Compound & Symmetry & Functional & Energy cost of H$_{2}$ loss [eV per molecule] \\
\hline
tetragonal Mg$_{3}$K$_{4}$H$_{10}$ & I4/mmm & r2SCAN+rVV10 & 1.22 \\